KMgCuS2 (space group P2/c) by DD-RSH-CAM → computed E_gap 4.89 eV
cubic Si(111) on top of hexagonal MoSe2(0001) by r²SCAN+rVV10 with HSE06 band edges → VBO (Si − MoSe2) 0.27 eV, CBO (Si − MoSe2) -0.02 eV
Sr2NF (strontium nitride fluoride) (space group R-3m, #166) by PBEsol → C33 88.79 GPa, C44 29.51 GPa, Poisson's ratio ν_H in the Hill approximation 0.250, v_L (polycrystal) 4.819 km s⁻¹, transverse wave speed c_T in a polycrystalline solid 2.783 km s⁻¹, Debye temperature from elastic wave velocities 348.2 K
B2 TbMg(111)/rhombohedral ScBO3(10-11) by r²SCAN+rVV10 (remark: this method failed a lab check: work of separation) → work of separation (WoS) 1.45 J/m²